Computed values

When TbNi2Ge2 (space group I4/mmm) is calculated with r2SCAN, the mean Bader atomic volume of terbium is 16.6 Å³, the mean Bader atomic volume of nickel is 13.7 Å³ and the mean Bader atomic volume of germanium is 17.8 Å³.
We ran r2SCAN on Y3Cu3Al (space group C2/m) and found that its mean Bader atomic volume of yttrium is 18.2 Å³, its mean Bader atomic volume of copper is 25.5 Å³ and its mean Bader atomic volume of aluminum is 15.1 Å³.
When MgAgGa2 (space group I4/mmm) is calculated with r2SCAN, the mean Bader atomic volume of magnesium is 6.2 Å³, the mean Bader atomic volume of silver is 21.4 Å³ and the mean Bader atomic volume of gallium is 21.5 Å³.
We ran r2SCAN on LaB6 (lanthanum hexaboride) (space group Pm-3m) and found that its mean Bader atomic volume of lanthanum is 19.7 Å³ and its mean Bader atomic volume of boron is 8.7 Å³.
When NiPd3Sn2 (space group Ibam) is calculated with r2SCAN, the mean Bader atomic volume of nickel is 12.7 Å³, the mean Bader atomic volume of palladium is 18.0 Å³ and the mean Bader atomic volume of tin is 16.9 Å³.
When Nb2GeSiSb2 (space group P-4m2) is calculated with r2SCAN, the mean Bader atomic volume of niobium is 15.0 Å³, the mean Bader atomic volume of germanium is 17.6 Å³, the mean Bader atomic volume of silicon is 16.7 Å³ and the mean Bader atomic volume of antimony is 23.9 Å³.
We ran r2SCAN on Pd4SiAs (space group Pnma) and found that its mean Bader atomic volume of palladium is 15.9 Å³, its mean Bader atomic volume of silicon is 10.1 Å³ and its mean Bader atomic volume of arsenic is 15.8 Å³.
When CaLaRh2Ga4 (space group Amm2) is calculated with r2SCAN, the mean Bader atomic volume of calcium is 13.8 Å³, the mean Bader atomic volume of lanthanum is 22.1 Å³, the mean Bader atomic volume of rhodium is 22.0 Å³ and the mean Bader atomic volume of gallium is 19.1 Å³.
We ran r2SCAN on CaY2Ag2Al7 (space group R-3m) and found that its mean Bader atomic volume of calcium is 14.5 Å³, its mean Bader atomic volume of yttrium is 17.0 Å³, its mean Bader atomic volume of silver is 25.6 Å³ and its mean Bader atomic volume of aluminum is 19.4 Å³.
We ran r2SCAN+rVV10 on K2BaHgBi2 (space group Pmc21) and found that its mean Bader atomic volume of potassium is 24.8 Å³, its mean Bader atomic volume of barium is 30.3 Å³, its mean Bader atomic volume of mercury is 33.9 Å³ and its mean Bader atomic volume of bismuth is 53.7 Å³.
We ran r2SCAN+U on Na2Ni7O14 (space group P-1) and found that its mean Bader atomic volume of sodium is 9.4 Å³, its mean Bader atomic volume of nickel is 6.9 Å³ and its mean Bader atomic volume of oxygen is 13.4 Å³.
We ran r2SCAN+rVV10 on KTl2Cl3 (space group Immm) and found that its mean Bader atomic volume of potassium is 21.2 Å³, its mean Bader atomic volume of thallium is 32.3 Å³ and its mean Bader atomic volume of chlorine is 34.5 Å³.